Computed values

| Formula | Space group | Functional | Lattice thermal conductivity estimated with the Slack equation at 300 K [W/(m K)] |
|---|---|---|---|
| PbTi3O7 | P21/m | Slack's formula on r²SCAN's elastic constants | 5.9 |